At the PET-OMat-S (machine-learned potential) level, monoclinic HfO2 shows a cell volume V of 140.1 Å³ and a number of atoms in the cell of 12.

According to LDA, MgNi2GaH (P4/mmm) has a cell volume V (Z = 1) of 51.40 Å³.

According to r2SCAN, Ba3Ga4Pb2 (C2/m) has a cell volume V (18 atoms) of 574.5 Å³.

According to HSEsol, BaPbSe3 (C2/m, #12) has a cell volume V (Z = 4) of 657.6 Å³ and a volume per atom of 32.88 Å³.

According to revTPSS, yellow-phase CsPbI3 has a cell volume V (Z = 4) of 937.6 Å³.

At the PET-OMat-S (machine-learned potential) level, Ta3Fe (P4/mmm, #123) shows a cell volume V (Z = 1) of 65.54 Å³ and a volume per atom of 16.39 Å³.

At the r2SCAN level, SrN (Immm, #71) shows a cell volume V of 144.4 Å³, a number of atoms in the cell of 8 and a volume per atom of 18.05 Å³.

At the PET-OMAD-S+D3(BJ) (machine-learned potential) level, HfSSe (P2/m, #10) shows a cell volume V of 128.8 Å³ and a number of atoms in the cell of 6.

According to r2SCAN, Rb2NaNF6 (Fm-3m, #225) has a cell volume V of 557.4 Å³ and a number of atoms in the cell of 40.

According to PBEsol, Pb2Hg3S5 (I-4m2) has a cell volume V of 575.1 Å³, a number of atoms in the cell of 20 and a volume per atom of 28.75 Å³.

According to PBEsol, InAl3As3Sb (Cm, #8) has a cell volume V (16 atoms) of 412.0 Å³ and a volume per atom of 25.75 Å³.

At the rev-vdW-DF2 level, WMo3Te3S2Se3 (Pm) shows a cell volume V (12 atoms) of 260.0 Å³ and a volume per atom of 21.67 Å³.

At the SCC-DFTB (tight binding) level, open-framework Si (Si24) shows a cell volume V (24 atoms) of 527.7 Å³.

According to SevenNet-l3i5 (machine-learned potential), SrPb2SnTe4 (P2/m, #10) has a cell volume V of 285.9 Å³ and a number of formula units Z of 1.

At the r²SCAN+rVV10 level, LiMgCl3 (C2/m, #12) shows a cell volume V (20 atoms) of 400.4 Å³ and a volume per atom of 20.02 Å³.

At the PBEsol level, Sc6CoNi3Zn2 (I4mm) shows a cell volume V of 383.6 Å³ and a number of atoms in the cell of 24.

According to r²SCAN+rVV10, Tl2SrO4 (Pnma, #62) has a cell volume V of 402.1 Å³, a number of atoms in the cell of 28 and a volume per atom of 14.36 Å³.

At the PBEsol level, Sc5Al2Sb7 (C2/m, #12) shows a cell volume V of 682.5 Å³ and a number of formula units Z of 2.

According to r²SCAN+rVV10, BaThSb2 (R-3m, #166) has a cell volume V (hexagonal axes, Z = 3) of 449.8 Å³.

According to r2SCAN, ZnBi2O6 (P-31m) has a cell volume V of 115.0 Å³ and a number of formula units Z of 1.

At the r2SCAN level, BaLu2Se4 (Cmcm) shows a cell volume V of 785.4 Å³ and a number of formula units Z of 4.

At the PBEsol level, La5OsSe4 (I4/m, #87) shows a cell volume V of 548.2 Å³ and a number of atoms in the cell of 20.

At the r2SCAN level, Y2Pt (Pnma) shows a cell volume V (Z = 4) of 302.2 Å³.

At the rigid-ion Morse (force field) level, BaSrZrTiO6 (Pmmm, #47) shows a cell volume V of 134.9 Å³ and a number of atoms in the cell of 10.